We ran r2SCAN on NiCs2F5 (No. 123) and found that its formation energy per atom is -2.61 eV atom⁻¹.
When SiMgOxNy glass (Si:Mg = 88:12, O:N = 13:87) is calculated with r2SCAN+rVV10 (remark: a learned potential made the glass), the mass density ρm is 3.002 g cm⁻³, the Young modulus is 229.297 GPa, the ⟨CN_cation⟩ is 4.059, the mean nearest-neighbour bond distance is 1.782 Å and the formation energy relative to the pure elements is -1.314 eV atom⁻¹.
We ran r2SCAN on ordered LaSn0.5Ge0.5 (No. 11) and found that its N(EF) is 0.72 per eV per atom.
We ran r2SCAN on AgKO (No. 139) and found that its average QTAIM atomic volume of K is 20.5 Å³, its average QTAIM atomic volume of Ag is 28.6 Å³ and its average QTAIM atomic volume of O is 15.1 Å³.
We ran r2SCAN+rVV10 with HSE06 band edges on KSmS2(10-14) with a CdZnTe2(112) [zincblende (110)] overlayer (remark: 4f levels left out) and found that its band offset VBM(film) − VBM(substrate) is 1.03 eV and its band offset CBM(film) − CBM(substrate) is -0.527 eV.
When CuAg2BrCl3 (No. 166) is calculated with r2SCAN+U, the Cu atomic magnetic moment μ(Cu) is 0.23 μB, the Br atomic magnetic moment μ(Br) is 0.15 μB and the Cl atomic magnetic moment μ(Cl) is 0.09 μB.
When TaYEu2O7 (No. 63) is calculated with r2SCAN, the calculated direct gap Eg^dir is 0.35 eV and the calculated fundamental gap including spin–orbit effects is 0.34 eV.
When IrLa2Si (No. 11) is calculated with r2SCAN, the product of resistivity and electron mean free path along the least favourable axis is 34.3 ×10⁻¹⁶ Ω m².
When MoYbO4Cl (No. 2) is calculated with HSE06, the calculated direct gap Eg^dir is 3.58 eV.
When Fe on Ga's site in wurtzite GaN (P63mc) is calculated with r2SCAN with HSE06 band edges, the emission FWHM at 300 K for electron capture in charge state +1 is 0.44 eV.
When ordered Zr0.5Ti0.5Bi2 (No. 97) is calculated with r2SCAN+rVV10, the electric field gradient (EFG) Vzz at zirconium nuclei is -3.90 ×10²¹ V/m², the EFG asymmetry parameter η at the Zr site is 0.00, the abs(CQ) for Zr is 16.6 MHz, the maximum zirconium nuclear quadrupole resonance (NQR) frequency is 4.98 MHz, the electric field gradient (EFG) Vzz at titanium nuclei is -3.04 ×10²¹ V/m² and the EFG asymmetry parameter η at the Ti site is 0.00.
When the interface of ZnO with Zn0.9375Mg0.0625O on GaN(10−10) is calculated with HSE06 with spin–orbit coupling, the band offset CBM(second layer) − CBM(first layer) is 0.0792 eV, the calculated band gap Eg of the first layer is 2.47 eV and the calculated band gap Eg of the second layer is 2.61 eV.